{"compound": "VTc4FeGe2", "space_group": "P4/mmm", "method": "GGA-PBE", "cell volume V [Å³]": 110.1, "number of formula units Z": 1}